{"compound": "Nb14RhSn", "space_group": "Cmmm", "method": "r2SCAN meta-GGA", "interband imaginary permittivity ε″ at 0.5 eV": 154, "interband imaginary permittivity ε″ at 0.75 eV": 85, "interband imaginary permittivity ε″ at 1 eV": 56, "interband imaginary permittivity ε″ at 1.25 eV": 43, "interband imaginary permittivity ε″ at 1.5 eV": 35, "interband imaginary permittivity ε″ at 2 eV": 25}